Calculated properties

* Th3Pt3Bi4 [I4mm]: r²SCAN volume of the conventional unit cell (Z = 2) 534.8 Å³, volume per atom 26.74 Å³
* Ca3In2Si3O12 garnet: HSE06 volume of the conventional unit cell 1880 Å³, number of atoms in the cell 160
* low-barium disilicate: PBEsol volume of the conventional unit cell (32 atoms) 478.4 Å³, volume per atom 14.95 Å³
* CaMg2Ga2N4 [Cm]: r²SCANh volume of the conventional unit cell 223.2 Å³, number of formula units Z 2, volume per atom 12.40 Å³
* NiSi2 [Pnnm]: MACE-MPA-0 (machine-learned potential) volume of the conventional unit cell 82.77 Å³, number of atoms in the cell 6
* CsAuTlIn3 [P4/mmm]: r²SCAN+rVV10 volume of the conventional unit cell 721.9 Å³, number of atoms in the cell 24
* AlIn5N6 [P-6m2]: PBE+D3(BJ) volume of the conventional unit cell (Z = 1) 227.2 Å³, volume per atom 18.93 Å³
* ZnGeO2 [P4/nmm]: rVV10 volume of the conventional unit cell (8 atoms) 113.0 Å³
* Hg6SSe2Te3 [P3m1]: Stillinger-Weber (force field) volume of the conventional unit cell (Z = 1) 362.6 Å³, volume per atom 30.22 Å³
* MgCd5O6 [Cm]: MACE-MPA-0 (machine-learned potential) volume of the conventional unit cell 386.9 Å³, number of formula units Z 2, volume per atom 16.12 Å³
* Ba4Os6O18Cl [I23]: r²SCAN volume of the conventional unit cell 830.0 Å³, number of atoms in the cell 58
* ScAl6GaP8 [P3m1]: WC volume of the conventional unit cell (16 atoms) 337.3 Å³
* La2Pt4Bi [P4/mmm]: PBE volume of the conventional unit cell (7 atoms) 163.9 Å³
* Hf6ReW2Pt3 [Cmmm]: PET-OMat-S (machine-learned potential) volume of the conventional unit cell (24 atoms) 436.0 Å³, volume per atom 18.17 Å³
* LaFe2Ge2 [I4/mmm]: PET-OMAD-S (machine-learned potential) volume of the conventional unit cell 166.4 Å³, number of atoms in the cell 10
* In2Ga2Al3N7 [R3m]: r²SCAN volume of the conventional unit cell (hexagonal axes) 508.8 Å³, number of atoms in the cell 42